Task: estimate the r2SCAN+rVV10 result for KNbI3Cl3 in R3m.
Answer: absolute value of the nuclear quadrupole coupling constant of niobium 0.134 MHz, highest NQR transition frequency for Nb 0.022 MHz, electric field gradient (EFG) Vzz at iodine nuclei 27.6 ×10²¹ V/m², I-site field-gradient asymmetry parameter 0.31, absolute value of the nuclear quadrupole coupling constant of iodine 460 MHz and highest NQR transition frequency for I 135 MHz

Task: estimate the r2SCAN+rVV10 result for SrCaAg2Bi2 in P3m1.
Answer: absolute value of the nuclear quadrupole coupling constant of calcium 0.473 MHz and highest NQR transition frequency for Ca 0.101 MHz

Q: What does r2SCAN+rVV10 give for BaSc2Te4 in Cmcm?
A: The absolute value of the nuclear quadrupole coupling constant of scandium is 13.4 MHz and the highest NQR transition frequency for Sc is 2.85 MHz.

Task: estimate the r²SCAN result for CaPtInGa in Cmc21.
Answer: absolute value of the nuclear quadrupole coupling constant of indium 139 MHz, highest NQR transition frequency for In 23.1 MHz, electric field gradient (EFG) Vzz at gallium nuclei 6.49 ×10²¹ V/m², Ga-site field-gradient asymmetry parameter 0.07, absolute value of the nuclear quadrupole coupling constant of gallium 26.8 MHz and highest NQR transition frequency for Ga 13.4 MHz

Q: What does r²SCAN give for CrRh5Cu2 in I4/mmm?
A: The absolute value of the nuclear quadrupole coupling constant of copper is 0.645 MHz and the highest NQR transition frequency for Cu is 0.322 MHz.

Task: estimate the r²SCAN result for Ti5Ni2Ge in I4/mcm.
Answer: absolute value of the nuclear quadrupole coupling constant of germanium 33.5 MHz and highest NQR transition frequency for Ge 5.59 MHz

Q: What does r2SCAN+rVV10 give for CsMgPuSe3 in Cmcm?
A: The absolute value of the nuclear quadrupole coupling constant of magnesium is 6.19 MHz and the highest NQR transition frequency for Mg is 1.82 MHz.

Q: What does r²SCAN give for NaGaH3 in P21/c?
A: The absolute value of the nuclear quadrupole coupling constant of gallium is 18.4 MHz and the highest NQR transition frequency for Ga is 10.3 MHz.

Task: estimate the r²SCAN result for LaAg3Zn in I4mm.
Answer: absolute value of the nuclear quadrupole coupling constant of zinc 6.40 MHz and highest NQR transition frequency for Zn 1.92 MHz

Task: estimate the r²SCAN result for CaIr2GaP in P4/nmm.
Answer: absolute value of the nuclear quadrupole coupling constant of gallium 14.8 MHz, highest NQR transition frequency for Ga 7.39 MHz, electric field gradient (EFG) Vzz at phosphorus nuclei -3.93 ×10²¹ V/m² and P-site field-gradient asymmetry parameter 0.00

Task: estimate the r2SCAN+rVV10 result for Fr2LiTaS4 in Fddd.
Answer: absolute value of the nuclear quadrupole coupling constant of sulfur 1.47 MHz and highest NQR transition frequency for S 0.780 MHz

Q: What does r²SCAN give for Hf2Co2Pd in P4/mbm?
A: The absolute value of the nuclear quadrupole coupling constant of cobalt is 37.6 MHz, the highest NQR transition frequency for Co is 7.84 MHz, the electric field gradient (EFG) Vzz at palladium nuclei is 10.1 ×10²¹ V/m², the Pd-site field-gradient asymmetry parameter is 0.00, the absolute value of the nuclear quadrupole coupling constant of palladium is 161 MHz and the highest NQR transition frequency for Pd is 48.4 MHz.